Simulation summary

r2SCAN meta-GGA predicts that MnNiGa2 (P4/mmm) has a density of states at the Fermi level of 0.44 per eV per atom. r2SCAN meta-GGA predicts that Pd3PtAl3Si (R3) has a density of states at the Fermi level of 0.22 per eV per atom. r2SCAN meta-GGA gives V15Au (Pmmm) a density of states at the Fermi level of 1.08 per eV per atom. r2SCAN meta-GGA predicts that Mn3NiRh4 (Pmmm) has a density of states at the Fermi level of 0.89 per eV per atom. r2SCAN meta-GGA predicts that Nb2Mn3Pt (P63/mmc) has a density of states at the Fermi level of 0.69 per eV per atom. r2SCAN meta-GGA predicts that Sr2LaPd2 (P4/mbm, #127) has a density of states at the Fermi level of 0.72 per eV per atom. r2SCAN meta-GGA gives Zr6NbIn5 (Cmmm, #65) a density of states at the Fermi level of 0.64 per eV per atom. r2SCAN meta-GGA gives Zr6Ir7Ga16 (Fm-3m, #225) a density of states at the Fermi level of 0.49 per eV per atom. r2SCAN+rVV10 gives K2Np2PuSe6 (C2/m, #12) a density of states at the Fermi level of 0.25 per eV per atom. r2SCAN meta-GGA gives Ag3Au5 (Cmmm, #65) a density of states at the Fermi level of 0.25 per eV per atom. r2SCAN meta-GGA gives Sc2ZrTiO (P4/mmm, #123) a density of states at the Fermi level of 0.78 per eV per atom. r2SCAN meta-GGA gives BaCaCuSi3 (Fmmm, #69) a density of states at the Fermi level of 0.17 per eV per atom. r2SCAN meta-GGA predicts that Sc3Co6P5 (Pmmn, #59) has a density of states at the Fermi level of 0.51 per eV per atom. r2SCAN meta-GGA gives Cr2NiRu (I4/mmm) a density of states at the Fermi level of 1.05 per eV per atom. r2SCAN meta-GGA predicts that Y2In3 (Cmce, #64) has a density of states at the Fermi level of 0.71 per eV per atom.